We ran r2SCAN+rVV10 on lithium sulphate in P63/m and found that its static dielectric constant is 4.